When Ag8In8SbTe7S7I (P1) is calculated with r²SCAN, harmonic, at constant volume, the harmonic heat capacity at 298 K by r2SCAN is 765 J/(mol K).
We ran r2SCAN on Pt3Zn (I4/mmm) and found that its energy above hull is 0.0 meV/atom, its cohesive energy is 4.99 eV/atom, its states at Fermi level is 0.69 per eV per atom, its unenhanced Sommerfeld coefficient is 6.52 mJ/(mol K²), its density is 18.26 g/cm³ and its formation energy with spin-orbit coupling is -0.338 eV/atom.
When GaCaLiN₂ (P2₁/c) is calculated with r2SCAN, the vibrational entropy (50 K) is 2.5 J/(mol K), the vibrational entropy (100 K) is 15.5 J/(mol K), the vibrational entropy (200 K) is 51.5 J/(mol K), the vibrational entropy (298 K) is 85.5 J/(mol K), the vibrational entropy (600 K) is 160.5 J/(mol K) and the vibrational entropy (1000 K) is 221.5 J/(mol K).
We ran PBEsol+DMFT on W₃Ta₂Ti (P3̄m1) and found that its electronic heat capacity coefficient γ is 18.270 mJ/(mol K²).